First-principles data

r2SCAN run on antiperovskite Ni₃InN(111) surface, top layer N, then Ni₃In and, on the other side, top layer Ni₃In, then N finished: mean surface energy = 1.53 J/m², mean tensile surface stress averaged over directions = 2.8 N/m
r2SCAN run on CuMnCr₄Se₈(111) surface (space group No. 216), top layer half a layer of Cr, then Cu and, on the other side, top layer half a layer of Cr, then Mn finished: mean surface energy = 0.70 J/m², mean tensile surface stress averaged over directions = 0.2 N/m
r2SCAN run on YRh₂B₂C(101) surface (space group No. 139), top layer Rh, then B and, on the other side, top layer Y, then Rh finished: mean surface energy = 2.19 J/m², mean tensile surface stress averaged over directions = 2.1 N/m
r2SCAN run on ZrCu₄Ag(110) surface (space group No. 216), top layer 2 Cu, then ZrCu₂Ag and, on the other side, top layer ZrCu₂Ag, then 2 Cu finished: mean surface energy = 1.88 J/m², mean tensile surface stress averaged over directions = 1.5 N/m
r2SCAN run on perovskite CaHfS₃(010) surface, top layer S, then Hf and, on the other side, top layer CaS, then S finished: mean surface energy = 0.67 J/m², filled surface states above valence top = 0.34 eV, mean tensile surface stress averaged over directions = 0.2 N/m
r2SCAN run on Ba4Sc3O10 (space group I4/mmm), (101) surface, ending in Ba over O, Ba, O, Ba and O and, on the other side, ending in O over Ba and O finished: mean surface energy = 0.86 J/m², mean tensile surface stress averaged over directions = 0.4 N/m
r2SCAN run on antiperovskite Mn3IrN (space group Pm-3m), (111) surface, ending in N over Mn3Ir and, on the other side, ending in Mn3Ir over N finished: mean surface energy = 1.99 J/m², mean tensile surface stress averaged over directions = 1.4 N/m
r²SCAN+rVV10 run on In₂BiAs(101) surface (space group No. 122), top layer In, then As and, on the other side, top layer Bi, then In finished: mean surface energy = 0.74 J/m², mean tensile surface stress averaged over directions = 1.1 N/m
r2SCAN run on Y₂MnCoSi₂C(100) surface (space group No. 8), top layer Y, then C, Y and Si and, on the other side, top layer Si, then Co finished: mean surface energy = 1.95 J/m², mean tensile surface stress averaged over directions = 0.8 N/m
r2SCAN run on Y₂Ni₂Sn(101) surface (space group No. 71), top layer Sn, then Y and, on the other side, top layer Y, then 2 Ni finished: mean surface energy = 1.52 J/m², mean tensile surface stress averaged over directions = 1.6 N/m
r2SCAN run on Ba3Ga3N5 (space group C2/c), (001) surface, ending in half a plane of Ba over N (remark: The ionisation energy lies outside the usual range, so it may be wrong) finished: mean surface energy = 0.74 J/m², empty surface states below conduction bottom = 1.33 eV, mean tensile surface stress averaged over directions = 0.7 N/m
r2SCAN run on MnBe₂(10-10) surface (space group No. 194), top layer half a layer of Mn₂Be, then 2 Be and, on the other side, top layer half a layer of Mn₂Be, then Mn₂Be finished: mean surface energy = 2.62 J/m², mean tensile surface stress averaged over directions = 0.2 N/m
r2SCAN run on α-PdSn₂(101) surface, top layer Sn, then 2 Sn and, on the other side, top layer Pd, then Pd finished: mean surface energy = 0.73 J/m², mean tensile surface stress averaged over directions = 0.7 N/m
r²SCAN+rVV10 run on C28H24CoN4O10 (space group P-1), (101) surface, ending in HO (out of CH2O) over C (out of C2ON), N (out of H2ON), H (out of H3O), C and CH2 and, on the other side, ending in H over H2O (out of H3O), H2O (out of H2ON), CON (out of C2ON), C, CH (out of CH2O) and C finished: mean surface energy = 0.20 J/m², mean tensile surface stress averaged over directions = -0.1 N/m
r2SCAN run on Mn₂CoGa(001) surface (space group No. 44), top layer Ga, then Mn and, on the other side, top layer MnCo, then Mn finished: mean surface energy = 1.84 J/m², mean tensile surface stress averaged over directions = 1.6 N/m
r2SCAN run on Ca₆Ag₁₆N(100) surface (space group No. 229), top layer 4 Ag, then Ca₂Ag₄ and, on the other side, top layer Ca₄Ag₄N, then 4 Ag finished: mean surface energy = 0.83 J/m², mean tensile surface stress averaged over directions = 0.5 N/m
r²SCAN+rVV10 run on Ag₂CuAsSe₄(001) surface (space group No. 82), top layer half a layer of Se, then AgCu and, on the other side, top layer half a layer of Se, then AgAs finished: mean surface energy = 0.57 J/m², mean tensile surface stress averaged over directions = 0.5 N/m
r2SCAN run on Ba₃Au₂(0001) surface (space group No. 148), top layer 3 Ba, then 3 Au and, on the other side, top layer Ba, then 3 Ba finished: mean surface energy = 0.43 J/m², mean tensile surface stress averaged over directions = 0.6 N/m
r2SCAN run on RuSbTe(001) surface (space group No. 4), top layer Sb, then Te and, on the other side, top layer Te, then Sb finished: mean surface energy = 0.98 J/m², mean tensile surface stress averaged over directions = -0.4 N/m
r2SCAN run on Cu2ZnGeTe2S2 (space group Fmm2), (001) surface, ending in half a plane of Te over 2 Cu and, on the other side, ending in half a plane of Te over Ge finished: mean surface energy = 0.48 J/m², mean tensile surface stress averaged over directions = 0.8 N/m
r2SCAN run on Heusler Ru₂MnSi(100) surface, top layer MnSi, then 2 Ru and, on the other side, top layer 2 Ru, then MnSi finished: mean surface energy = 2.81 J/m², mean tensile surface stress averaged over directions = 2.0 N/m
r2SCAN run on V₁₀Si₆C(0001) surface (space group No. 162), top layer 2 V, then V₃Si₃ and, on the other side, top layer V₃Si₃, then V₂C finished: mean surface energy = 2.30 J/m², mean tensile surface stress averaged over directions = 1.4 N/m
r2SCAN run on Ca₂PdPt₃Ge₄(001) surface (space group No. 115), top layer Ge, then PdPt and, on the other side, top layer Ca, then Pt finished: mean surface energy = 1.12 J/m², mean tensile surface stress averaged over directions = -0.4 N/m
r2SCAN run on GdTa₇O₁₉(10-11) surface (space group No. 188), top layer half a layer of O, then TaO, Ta (out of TaO), GdO₂ (out of GdTaO₃), O, 2 O (out of 3 O), O, Ta₂O₃, O, 2 O, O, Ta₂O₂, TaO, TaO and GdTaO₃ and, on the other side, top layer O (out of 3 O), then TaO (out of GdTaO₃), O (out of TaO), Ta₂O₂, O, half a layer of O and O finished: mean surface energy = 1.24 J/m², mean tensile surface stress averaged over directions = 1.0 N/m